- Al₉Ir₂(001) (P2₁/c), Ir-terminated, with 2 Al beneath: r²SCAN electron work function 4.42 eV
- Ti₄ZrN₆ (Cmcm): GGA-PBEsol plasma frequency along the a axis 4.1 eV, plasma energy ħω_p in the b direction 3.3 eV, plasma frequency ω_p along c 1.9 eV
- Y₂La₃CaSe₆ (C2/m): r2SCAN+rVV10 (remark: metallic, and in good metals electrons carry most of the heat) Pugh ratio (K/G) 2.01, speed of longitudinal sound waves 4.61 km/s, transverse speed of sound 2.52 km/s, v_m 2.81 km/s, T_Debye 282 K, minimum lattice thermal conductivity κ_min 0.61 W/(m K)
- Pd₅GeSb(101) (P4/mmm): r2SCAN+rVV10 specific surface energy 1.55 J m-2
- HfO2 (Pca21), Sc on Hf's site next to Sc on Hf's site: HSE (remark: the host may rearrange around Sc_Hf–Sc_Hf(+1); shallow levels aren't counted) most positive stable net charge 1 e
- CuYS₂ (Pnma), Y self-interstitial (Yᵢ): r2SCAN with HSE06 band edges (3+/2+) defect level above the top of the valence band 1.61 eV, (3+/2+) defect level below the bottom of the conduction band 1.06 eV, (2+/+) defect level above the top of the valence band 2.06 eV, (2+/+) defect level below the bottom of the conduction band 0.61 eV, (+/0) defect level above the top of the valence band 2.53 eV, donor ionization energy (+/0) 0.14 eV
- tungsten monohydride (P6₃/mmc), (0001) plane strained biaxially by -3%: LDA volume per atom 8.2 Å3/atom
- rock-salt tin antimonide: r2SCAN+rVV10 elongation of the equilibrium morphology 1, equilibrium morphology flatness 1, fraction of the Wulff shape covered by the predominant {hkl} family 66 %, average surface energy γ_avg of the Wulff particle 0.509 J m-2, formation energy of a 5 nm nanoparticle 0.116 eV/atom
- ZnMn2Se4 (Fd-3m): r²SCAN color coordinate L* 54, chroma (C*_ab) 8
- NaK₃Cs₂H₄Cl₂ (C2): PET-MAD-S 1.6+D3(BJ) (machine-learned potential) Voigt–Reuss–Hill shear modulus 5.85 GPa, E_Hill 15.28 GPa, isotropic Poisson ratio (VRH) 0.305, longitudinal wave velocity of the polycrystalline aggregate 3.052 km/s, isotropic aggregate V_S 1.615 km/s, θ_D from elastic constants 173.6 K
- Pd₄NbMg (C2/m): r²SCAN mean Bader atomic volume of magnesium 5.5 Å3, mean Bader atomic volume of niobium 13.5 Å3, mean Bader atomic volume of palladium 18.6 Å3
- RhY₃ (Cmcm): r²SCAN Rh magnetic moment 0.05 μB
- Ta₂HfSe₆ (C2/m): r2SCAN+rVV10 free-carrier plasma energy without interband screening 3.22 eV, unscreened plasma energy (minimum over polarisation directions) 1.11 eV, lowest bulk plasmon energy 20.40 eV, plasmonic quality factor −ε_1/ε_2 at 633 nm 0.04, solar absorptivity of the opaque material 59 %, light transmittance τ_v of a 10 nm layer 54 %
- amorphous ZrBaOxNy (Zr:Ba = 53:47, O:N = 70:30): r2SCAN with HSE06's shift (remark: a learned potential made the glass) theoretical Tauc bandgap E_g 3.314 eV, n (λ = 633 nm) 2.171
- Sr2Pd4GaSb3 (P-4m2): r²SCAN color coordinate L* 80, a* coordinate in CIELAB color space -8, b* 29, chroma (C*_ab) 30
- Ba₃Br₂F₄ (I4/mmm): r2SCAN shifted to the HSE06 gap refractive index for 589 nm light polarised normal to the c axis 1.72, refractive index at 589 nm for light polarized along c 1.70